crystal & space group & functional & ⟨ħω_LO⟩ [meV] & ε∞ (polaron model input) & static dielectric constant used in the polaron calculation \\
\hline
Rh6VO4(PO4)5 & C2, #5 & r²SCAN & 82 & 5.05 & 7.4 \\